Simulation summary

Cu2HgSiSTe3 (space group Cm) | HSE06 hybrid DFT | unit cell volume (Z = 2) 414.2 Å³ | volume per atom 25.89 Å³
CaMgSn2 (space group P4/mmm) | DFT (PBE) | unit cell volume 103.6 Å³ | number of formula units Z 1
intermetallic TiPdAu (space group I4mm, No. 107) | r2SCAN meta-GGA | unit cell volume 96.02 Å³ | number of atoms in the cell 6
FeF₃·2H₂O (space group C2/m, No. 12) | r2SCAN+U+rVV10 | unit cell volume (20 atoms) 186.0 Å³ | volume per atom 9.300 Å³
magnesium nickel fluoride (MgNiF₄) (space group Cmmm, No. 65) | r2SCAN+U | unit cell volume (12 atoms) 132.1 Å³
ordered Ge₁.₅Si₁.₅N₄ (space group P6̄, No. 174) | PET-OMat-S (machine-learned potential) | unit cell volume 162.5 Å³ | number of atoms in the cell 14
Ag₂FeSiS₄ (space group Pc, No. 7) | r2SCAN meta-GGA | unit cell volume (Z = 2) 333.3 Å³
nickel sulphate (NiSO₄) (space group Cmcm, No. 63) | rVV10 | unit cell volume 262.3 Å³ | number of atoms in the cell 24
LiInGe₂Se₆ (space group Cc, No. 9) | HSEsol | unit cell volume 1083 Å³ | number of formula units Z 4
NbF (space group Pmmn) | r2SCAN meta-GGA | unit cell volume (Z = 2) 63.92 Å³
thortveitite-type indium pyrosilicate | PET-OMAD-S (machine-learned potential) | unit cell volume (Z = 2) 265.1 Å³ | volume per atom 12.05 Å³
Cd₅(AsO₄)₃Cl (space group P6₃/m, No. 176) | r2SCAN meta-GGA | unit cell volume (42 atoms) 577.1 Å³ | volume per atom 13.74 Å³